formula, symmetry, method, result
Pd8BAs2, C2/m, r²SCAN, shortest Pd–B bond length 2.13 Å; shortest Pd–As bond length 2.39 Å
ZrNiPt6, C2/m, r²SCAN, magnetic moment at the Zr site -0.04 μB; magnetic moment at the Ni site 0.98 μB